First-principles data

r2SCAN with HSE06 band edges run on perovskite strontium hafnium sulfide (space group Pnma), Li_Sr center, optimal growth conditions for forming the defect (remark: further charges may be stable) finished: formation energy at the VBM for charge state +3 = -0.32 eV, formation energy at the VBM for charge state +1 = 1.16 eV, formation energy at the VBM for charge state -1 = 2.15 eV
r2SCAN meta-GGA run on Rh₂AuGa (space group P4/mmm) finished: shear elastic modulus = 69.2 GPa, Young's modulus = 186 GPa, Poisson's ratio (μ) = 0.34, D_calc = 13.4 g/cm³, bulk modulus −V(∂P/∂V) = 198 GPa, universal anisotropy factor A_U = 0.54